Calculated properties

compound; space group; system; method; surface energy of the most stable facet and termination [J/m²]; work function of the most stable termination of the lowest-energy surface [eV]; Al fraction of the lowest-energy surface in top view [%]
Fe13Al; P4/mmm, no. 123; element: Al; r²SCAN; 1.68; 3.79; 44